Q: What does DFT-r2SCAN give for Sn<sub>4</sub>PtNi<sub>3</sub>Sr<sub>2</sub> (P-4m2)?
A: The real permittivity ε′ at 633 nm is -5.6 and the ε″(633 nm) is 10.

Q: What does DFT-r2SCAN give for Fe<sub>3</sub>Ge<sub>2</sub> (P-6m2)?
A: The 3d-projected local density of states at the Fermi level per eV per iron atom is 0.58, the 4s-projected local density of states at the Fermi level per eV per germanium atom is 0.029 and the 4p-projected local density of states at the Fermi level per eV per germanium atom is 0.23.

Q: What does r2SCAN with HSE06 band edges give for Na on Pr's site in NaPrO2 (I41/amd) (remark: further charges may be stable)?
A: The number of unpaired electrons outside 4f shells in charge state 0 is 0.00, the number of unpaired electrons outside 4f shells in charge state -1 is 1 and the number of unpaired electrons outside 4f shells in charge state -2 is 0.00.

Q: What does Boltzmann equation in r2SCAN give for clinoenstatite-type magnesium metagermanate?
A: The relative coherence contribution to the lattice thermal conductivity at 300 K (BTE, r2SCAN) is 4.00 %, the κ<sub>L</sub> anisotropy (max/min) at 300 K from the r²SCAN phonon BTE is 1.83, the κ<sub>lat</sub> along the lowest-conductivity axis (T = 300 K, BTE, r²SCAN) is 9.86 W m⁻¹ K⁻¹, the r2SCAN Boltzmann-equation mean phonon linewidth relative to frequency at 300 K is 1.10 % and the orientation-averaged phonon thermal conductivity at 300 K from r²SCAN Boltzmann transport calculations is 12.72 W m⁻¹ K⁻¹.